DFT results

## Mg2CdZn3O6 (Cm, no. 8)
DFT-PBEsol results
unit cell volume (24 atoms): 299.0 Å³
volume per atom: 12.46 Å³

## AlZrSbO6 (P42nm)
DFT-r2SCAN results
unit cell volume: 199.8 Å³
number of formula units Z: 2

## VMnNiPt (Pmmm, no. 47)
DFT-r2SCAN results
unit cell volume (Z = 1): 52.56 Å³
volume per atom: 13.14 Å³

## Au (Fm-3m)
DFT-r2SCAN results
unit cell volume: 70.31 Å³
number of atoms in the cell: 4
volume per atom: 17.58 Å³

## K4Te3 (P4/mmm)
r2SCAN+rVV10 results
unit cell volume: 287.1 Å³
number of atoms in the cell: 7

## PbO-type iron telluride
r2SCAN+D3 results
remark: D3 may have made this false
unit cell volume: 100.8 Å³
number of atoms in the cell: 4

## YNi2Ga (P63/mmc, no. 194)
DFT-PBEsol results
unit cell volume (Z = 2): 127.2 Å³

## NaAgIn4Pb (P4/nmm, no. 129)
r2SCAN+rVV10 results
unit cell volume: 351.5 Å³
number of atoms in the cell: 14

## neptunium trifluoride (P63/m, no. 176)
HISS results
unit cell volume: 129.4 Å³
number of formula units Z: 2

## Hf3O3N2 (Cmcm)
DFT-r2SCAN results
unit cell volume: 446.4 Å³
number of atoms in the cell: 32
volume per atom: 13.95 Å³

## Al5PAs2Sb2 (Imm2, no. 44)
DFT-PBEsol results
unit cell volume: 492.8 Å³
number of formula units Z: 2

## TaNbWMo (F-43m, no. 216)
HISS results
unit cell volume: 264.6 Å³
number of formula units Z: 4

## cotunnite (PbCl2) (Pnma)
PBE0 results
unit cell volume (Z = 4): 330.6 Å³
volume per atom: 27.55 Å³

## C28Cl14O6 (P21/c, no. 14)
rVV10 results
unit cell volume: 1521 Å³
number of atoms in the cell: 96
volume per atom: 15.84 Å³

## Hf2N2Te (P21/m, no. 11)
r2SCAN+rVV10 results
unit cell volume: 178.9 Å³
number of formula units Z: 2

## InTeS (Cmcm, no. 63)
DFT-PBEsol results
unit cell volume (12 atoms): 308.7 Å³

## Ba4PdCu (P2/m)
r2SCAN+rVV10 results
unit cell volume: 269.8 Å³
number of atoms in the cell: 6
volume per atom: 44.96 Å³

## AuAlS2 (I-42d, no. 122)
TM results
unit cell volume: 328.6 Å³
number of formula units Z: 4
volume per atom: 20.53 Å³

## Sc2HfN2 (Immm, no. 71)
mBEEF results
unit cell volume (10 atoms): 139.1 Å³
volume per atom: 13.91 Å³

## Ta8MoN9 (R3m, no. 160)
DFT-r2SCAN results
unit cell volume (hexagonal axes, 54 atoms): 577.3 Å³

## Zr3FeCo8 (R3m, no. 160)
DFT-r2SCAN results
unit cell volume (hexagonal axes, 36 atoms): 481.7 Å³

## Al3GaS4Se2 (Cm)
DFT-HSE06 results
unit cell volume: 496.6 Å³
number of atoms in the cell: 20

## InSH (P-6m2, no. 187)
PET-OMAD-S (machine-learned potential) results
unit cell volume (3 atoms): 42.49 Å³

## V7Ir (Im-3m, no. 229)
DFT-PBEsol results
unit cell volume (Z = 2): 207.2 Å³

## Au5Al2Sn2 (P-1, no. 2)
DFT-r2SCAN results
unit cell volume: 189.0 Å³
number of formula units Z: 1
volume per atom: 21.00 Å³

## GaB3N2As2 (Pmm2, no. 25)
rVV10 results
unit cell volume (8 atoms): 117.5 Å³
volume per atom: 14.69 Å³

## Ba2IrPt2 (Cmce, no. 64)
DFT-PBEsol results
unit cell volume: 484.2 Å³
number of atoms in the cell: 20

## Sr10CuRu4O20 (I4/m, no. 87)
DFT-r2SCAN results
unit cell volume: 960.4 Å³
number of formula units Z: 2

## Mo (Im-3m)
SCAN results
unit cell volume (2 atoms): 31.20 Å³

## AgZn2O(BO3) (P21/c, no. 14)
DFT-HSE06 results
unit cell volume: 449.9 Å³
number of formula units Z: 4

## Li2PbSi (P63/mmc, no. 194)
DFT-PBE results
unit cell volume (8 atoms): 180.0 Å³

## Sr4H5F3 (P-43m, no. 215)
DFT (LDA) results
unit cell volume: 184.3 Å³
number of atoms in the cell: 12
volume per atom: 15.36 Å³